DFT results

AgCuSe (copper silver selenide) in Pnma, No. 62 was studied in r²SCAN shifted to the HSE06 gap, where its computed onset above band gap equals 0.01 eV, its onset of direct absorption at 10 per μm equals 1.90 eV, its direct absorption at 589 nm equals 11 per μm and its efficiency of an ideal solar cell 0.5 μm thick by direct absorption equals 25.4 %. LaCrC in P4/nmm was studied in r²SCAN+rVV10, where its log moment slope with log volume equals 2.12 and its hydrostatic bulk modulus equals 72.2 GPa. SrO (strontium oxide) in P6_3/mmc, No. 194 ((11-20)-plane biaxial strain: -1%) was studied in HSE06, where its onset of strong absorption (10 per μm) equals 5.322 eV, its reflectance at 589 nm equals 9.030 %, its refractive index at 589 nm equals 1.859, its extinction coefficient at 589 nm equals 0.000, its refractive index at 193 nm equals 2.241 and its extinction coefficient at 193 nm equals 0.325. Measurements on unstrained SrO (Fm-3m) find a refractive index of 1.87 (at 589.3 nm, 293 K). Within r²SCAN+rVV10 with HSE06 band edges, P63mc ZnO(10-10) on C2/m As2Te3(100) is found to have a valence offset (film less substrate) of -1.51 eV and a conduction offset (film less substrate) of 0.35 eV.